First-principles data

We ran r2SCAN+rVV10 on Hg3Cs2S4 (Ibam, #72) and found that its bulk modulus is 28 GPa.